{"formula": "Rb2Ga2As2O7", "sg": "P-3m1", "xc": "r²SCAN+SOC", "SOC-induced valence-band spin splitting [meV]": 0.00, "valence-band spin-splitting coefficient α [eV Å]": 0.00, "spin splitting of the conduction band [meV]": 0.00, "CB spin-splitting coefficient α [eV Å]": 0.00}
{"formula": "C8H6N4", "sg": "P-1", "xc": "r²SCAN+SOC", "SOC-induced valence-band spin splitting [meV]": 0.00, "valence-band spin-splitting coefficient α [eV Å]": 0.00, "spin splitting of the conduction band [meV]": 0.00, "CB spin-splitting coefficient α [eV Å]": 0.00}
{"formula": "CrO3", "sg": "Pmc21", "xc": "r²SCAN+SOC", "SOC-induced valence-band spin splitting [meV]": 10, "spin splitting of the conduction band [meV]": 0.00, "CB spin-splitting coefficient α [eV Å]": 0.11}
{"formula": "ordered SrBr1.6Cl0.4", "sg": "P4/n", "xc": "r²SCAN+SOC", "SOC-induced valence-band spin splitting [meV]": 0.00, "valence-band spin-splitting coefficient α [eV Å]": 0.00, "spin splitting of the conduction band [meV]": 0.00, "CB spin-splitting coefficient α [eV Å]": 0.00}
{"formula": "CsGaS2-mC16", "xc": "r²SCAN+SOC", "SOC-induced valence-band spin splitting [meV]": 0.00, "valence-band spin-splitting coefficient α [eV Å]": 0.00, "spin splitting of the conduction band [meV]": 0.00, "CB spin-splitting coefficient α [eV Å]": 0.00}
{"formula": "Cu2PtCl6", "sg": "R-3", "xc": "r²SCAN+SOC", "SOC-induced valence-band spin splitting [meV]": 0.00, "valence-band spin-splitting coefficient α [eV Å]": 0.00, "spin splitting of the conduction band [meV]": 0.00, "CB spin-splitting coefficient α [eV Å]": 0.00}
{"formula": "RbCuTe", "sg": "C2/m", "xc": "r²SCAN+SOC", "SOC-induced valence-band spin splitting [meV]": 0.00, "valence-band spin-splitting coefficient α [eV Å]": 0.00, "spin splitting of the conduction band [meV]": 0.00, "CB spin-splitting coefficient α [eV Å]": 0.00}
{"formula": "Ca2GeI6", "sg": "P-31m", "xc": "r²SCAN+SOC", "SOC-induced valence-band spin splitting [meV]": 0.00, "valence-band spin-splitting coefficient α [eV Å]": 0.00, "spin splitting of the conduction band [meV]": 0.00, "CB spin-splitting coefficient α [eV Å]": 0.00}
{"formula": "C12H12N2O4", "sg": "Cc", "xc": "r²SCAN+SOC", "SOC-induced valence-band spin splitting [meV]": 0.00, "spin splitting of the conduction band [meV]": 0.00}
{"formula": "AgInZrSe3", "sg": "P21/m", "xc": "r²SCAN+SOC", "SOC-induced valence-band spin splitting [meV]": 0.00, "valence-band spin-splitting coefficient α [eV Å]": 0.00, "spin splitting of the conduction band [meV]": 0.00, "CB spin-splitting coefficient α [eV Å]": 0.00}
{"formula": "C8H12Cl2N2O2", "sg": "P-1", "xc": "r²SCAN+SOC", "SOC-induced valence-band spin splitting [meV]": 0.00, "valence-band spin-splitting coefficient α [eV Å]": 0.00, "spin splitting of the conduction band [meV]": 0.00, "CB spin-splitting coefficient α [eV Å]": 0.00}
{"formula": "K2Tl(HF2)F4", "sg": "P-1", "xc": "r²SCAN+SOC", "SOC-induced valence-band spin splitting [meV]": 0.00, "valence-band spin-splitting coefficient α [eV Å]": 0.00, "spin splitting of the conduction band [meV]": 0.00, "CB spin-splitting coefficient α [eV Å]": 0.00}